DFT results

At the r2SCAN+rVV10 level, calcium triflate (R-3) shows a Pugh's ratio B/G of 1.40, a longitudinal sound velocity of 2.75 km s⁻¹, a vt of 1.66 km s⁻¹, an average speed of sound of 1.84 km s⁻¹, a Debye temperature of 224 K and a minimal lattice thermal conductivity (k_min) of 0.57 W m⁻¹ K⁻¹. At the r2SCAN with HSE06 band edges level, substitutional C on the O site in Ag5(PO4)Se (P4/nmm) (in the growth that favours it most) (remark: further charges may be stable) shows an E_form at the VBM (q = 0) of 5.22 eV, an E_form at the VBM (q = -1) of 6.49 eV and an E_form at the VBM (q = -2) of 8.24 eV. According to r2SCAN, wittichenite BiCu3S3 has an elastic constant C11 of 58.1 GPa, an elastic constant C12 of 34.7 GPa, an elastic constant C13 of 39.5 GPa, an elastic constant C22 of 38.7 GPa, an elastic constant C23 of 43.5 GPa and an elastic constant C33 of 96.0 GPa. At the r2SCAN+rVV10 level, YGaTe3 (Ama2) shows an EFG tensor eigenvalue Vzz for Y of -2.51 ×10²¹ V/m², an Y quadrupolar asymmetry parameter ηQ of 0.87, an EFG tensor eigenvalue Vzz for Ga of -2.02 ×10²¹ V/m², a Ga quadrupolar asymmetry parameter ηQ of 0.84, an absolute value of eQV_zz/h at the gallium nucleus of 8.37 MHz and a highest-frequency Ga NQR line of 4.65 MHz. According to r2SCAN, RhIrZn4Si2 (P-6m2) has a DOS(EF) of 0.16 per eV per atom. At the r2SCAN shifted to the HSE06 gap level, Ge2B2O5 (P1) shows a long-wavelength refractive index of 1.90, a clamped-ion dielectric permittivity ε(∞) of 3.63, a real part of the complex refractive index at 589 nm of 1.95, a Δn (long-wavelength limit) of 0.025, a birefringence at a wavelength of 589 nm of 0.028 and a V-number of 28. According to HSE06, Rb2ZnP2Se6 (P-1) has a clamped-ion dielectric permittivity ε(∞) of 4.78, a real part of the refractive index of 2.19, an optical anisotropy Δn of 0.279, an electronic zero-frequency reflectivity R(0) of 0.139 and an electronic contribution to the polarizability of 41.7 Å³ per formula unit. At the r2SCAN level, the (101) facet of Ni2Pd5 (I4/mmm) (top layer Pd, then Ni) shows a direction-averaged surface stress (tensile positive) of 1.3 N/m. According to r2SCAN, UFeSi (Pnma) has a N(EF) with SOC of 0.92 per eV per atom. According to HSE06, BiVO4 (Pnna) has a calculated E_gap of 3.33 eV. At the r2SCAN level, stannite-type CFTSe (remark: without scattering by spins) shows an a-axis lattice thermal conductivity at 300 K (r2SCAN, phonon BTE) of 6.66 W m⁻¹ K⁻¹, a component of the lattice thermal conductivity tensor along b at 300 K (DFT-r2SCAN, BTE) of 6.66 W m⁻¹ K⁻¹, a phonon thermal conductivity along the c axis at 300 K from r2SCAN Boltzmann transport calculations of 6.22 W m⁻¹ K⁻¹, an isotopically pure average lattice thermal conductivity at 300 K (r2SCAN, BTE) of 6.58 W m⁻¹ K⁻¹ and a κL along the highest-κ direction at 300 K (r2SCAN, BTE) of 6.66 W m⁻¹ K⁻¹. At the r2SCAN+rVV10 level, MnGeTe4 (P2/m) shows a monolayer total magnetic moment of 2.67 μB per formula unit, a monolayer thickness excluding van der Waals radii of 3.26 Å, a basal spacing of the crystal of 6.29 Å and a min. interlayer contact length of 3.68 Å. At the PET-MAD, on structures that it relaxed and DFT didn't level, the (010) surface of Ba2MnO3 (C2/c) (remark: on (010), with the saddle 0.83 eV below the gas) shows a H2O dissociation barrier starting from the gas-phase molecule, with energies and relaxed structures from a machine-learned interatomic potential of 0.00 eV. At the DD-RSH-CAM level, substitutional Al on the Mg site in Rb4Mg3H10 (Cmce) (site 4a at 0 0 0) (remark: further charges may be stable) shows a (1+/0) defect level above the top of the valence band of 5.51 eV, a (1+/0) defect level below the bottom of the conduction band of 0.56 eV, a (0/1-) defect level above the top of the valence band of 5.55 eV and a (0/1-) defect level below the bottom of the conduction band of 0.51 eV. According to r2SCAN, TiMoCSi (Pmm2) has a ρ of 5.725 g cm⁻³, a mean nearest-neighbor separation of 2.263 Å, a unit cell dimension a of 2.923 Å, a lattice parameter b of 5.631 Å, a cell length c of 6.481 Å and an avg. 1NN shell distance (Mo site) of 2.143 Å. According to HSE06, AgTa3S6 (P63/mcm) has a calculated electronic band gap Eg with SOC included of 0.00 eV.